BaCu2Zn3 (space group Cmcm) was studied in DFT-r2SCAN, where its formation energy equals -0.19 eV/atom. Within r2SCAN+rVV10, monoclinic ordered InSb0.5P0.5 (space group Cm, #8) is found to have a formation energy of -0.24 eV/atom. tetragonal Ta4N5 (space group I4/m, #87) was studied in DFT (LDA), where its formation energy equals -1.48 eV/atom. A random alloy of V0.5Sb1.5O5 (space group C2/c) was studied in DFT-r2SCAN, where its formation energy equals -1.67 eV/atom. Within DFT-r2SCAN, tetragonal ordered ScSb0.2As0.8 (space group I4/m, #87) is found to have a formation energy of -1.47 eV/atom. Within DFT-HSE06, tetragonal Ru4FeMnZr2 (space group I4/mmm, #139) is found to have a formation energy of -0.47 eV/atom. monoclinic NbTl2Br2Cl4 (space group C2/m, #12) was studied in r2SCAN+rVV10, where its formation energy equals -1.34 eV/atom. Within DFT-r2SCAN, Ca2Cu3Ga4Si (space group P-4m2) is found to have a formation energy of -0.36 eV/atom. rhombohedral Sn2Cd2MgSe5 (space group R3m, #160) was studied in r2SCAN+rVV10+SOC, where its formation energy equals -0.71 eV/atom. Within MACE-MPA-0 (machine-learned potential), tetragonal AlCu2Rh (space group I4/mmm, #139) is found to have a formation energy of -0.37 eV/atom. tetragonal Np2Al2O5 (space group P4/mmm, #123) was studied in DFT-r2SCAN, where its formation energy equals -3.10 eV/atom. hexagonal AlPt2Sc (space group P63/mmc, #194) was studied in DFT-r2SCAN, where its formation energy equals -1.25 eV/atom. rhombohedral ordered Sn0.4Si0.1Ge0.5 (space group R3m, #160) was studied in rev-vdW-DF2, where its formation energy equals 0.06 eV/atom. Within r2SCAN+rVV10, Np(HF2)F4 (space group C2/m) is found to have a formation energy of -3.07 eV/atom. monoclinic CaBa4Ge (space group P21/m, #11) was studied in DFT-r2SCAN, where its formation energy equals -0.30 eV/atom. Within r2SCAN+SOC, Ba2MgAgAl4 (space group C2/m) (remark: doubtful: it includes the strain energy of another functional's geometry) is found to have a formation energy of -0.17 eV/atom. trigonal VTe2 (space group P-3m1, #164) was studied in r2SCAN+rVV10, where its formation energy equals -0.44 eV/atom. A random substitutional alloy of P0.133Ga0.867N (space group P63mc, #186) was studied in DFT-r2SCAN (remark: The cell didn't keep the structure that is given, since its atoms moved up to 1.1 Å from their sites, so its values are those of a distorted form), where its formation energy equals -0.46 eV/atom. NiAu2Ga (space group Pmmm) was studied in DFT-r2SCAN, where its formation energy equals 0.02 eV/atom. tetragonal RuMg2Er2 (space group I4/mmm, #139) was studied in DFT-r2SCAN, where its formation energy equals -0.32 eV/atom. Within r2SCAN+U, monoclinic TaCoSr2O6 (space group C2/m, #12) is found to have a formation energy of -2.87 eV/atom. tetragonal GaIr5V4 (space group P4/mmm, #123) was studied in DFT-r2SCAN, where its formation energy equals -0.56 eV/atom. orthorhombic CdCu2GeS4 (space group Aem2, #39) was studied in DFT-r2SCAN, where its formation energy equals -0.50 eV/atom. monoclinic Ta3TeSe5 (space group Cm, #8) was studied in HSE06+D3(BJ), where its formation energy equals -0.84 eV/atom.